Simulation summary

monoclinic C12H10CoN6O6 (P2_1/c) / HSE06 / calculated monolayer band gap 3.89 eV
rhombohedral AlPtSrBa (R3m) / r²SCAN+rVV10 / calculated monolayer band gap 0.00 eV
triclinic TaIn2KCl8 (P-1) / HSE06 / calculated monolayer band gap 1.73 eV
monoclinic AlPSe (C2/m) / HSE06 / calculated monolayer band gap 1.69 eV
PtS2 (P63mc) / HSE06 / calculated monolayer band gap 2.70 eV
monoclinic C12H22CaO14 (C2) / HSE06 / calculated monolayer band gap 6.24 eV
AgBiP2Se6 (R-3) / HSE06 / calculated monolayer band gap 2.35 eV
monoclinic InScCl6 (C2) / HSE06 / calculated monolayer band gap 5.03 eV
RhIrBr6 (C2) / HSE06 / calculated monolayer band gap 2.70 eV
Pb(PF6)2 (P-4m2) / HSE06 / calculated monolayer band gap 8.10 eV
monoclinic NpO2Br (P2_1/m) / r²SCAN+rVV10 / calculated monolayer band gap 1.02 eV / calculated energy gap of an isolated layer including spin–orbit effects 0.78 eV
GeSb2Te4 (R-3m) / HSE06 / calculated monolayer band gap 1.05 eV
monoclinic ZnN2H4Te (P2_1) / HSE06 / calculated monolayer band gap 2.61 eV
monoclinic C2H3O7PU (P2_1/c) / HSE06 / calculated monolayer band gap 4.31 eV
monoclinic IrF4 (P2_1/c) / r²SCAN+rVV10 / calculated monolayer band gap 0.50 eV / calculated minimum spin-conserving direct band gap of the monolayer 0.51 eV
trigonal ZrP2O6F2 (P-3m1) / HSE06 / calculated monolayer band gap 6.09 eV
triclinic SrH4P2O6 (P-1) / HSE06 / calculated monolayer band gap 6.78 eV
orthorhombic TiSe5 (Cmcm) / r²SCAN+rVV10 / calculated monolayer band gap 0.00 eV
orthorhombic LaI2Br (Cmcm) / r²SCAN+rVV10 / calculated monolayer band gap 2.88 eV / calculated energy gap of an isolated layer including spin–orbit effects 2.72 eV
orthorhombic GeAsTe (Pnna) / HSE06 / calculated monolayer band gap 2.11 eV
trigonal ZnS2O6F2 (P-3) / HSE06 / calculated monolayer band gap 7.52 eV
monoclinic PtZnCl6 (C2) / HSE06 / calculated monolayer band gap 3.67 eV
trigonal ZrTeS (P3m1) / HSE06 / calculated monolayer band gap 0.43 eV
rhombohedral AgCaSeI (R-3m) / HSE06 / calculated monolayer band gap 2.70 eV